## BaSrIn2O5 (Cc), [100] axis strained uniaxially by +1.5%
SevenNet-0 (machine-learned potential) results
volume per atom: 17.0 Å³ per atom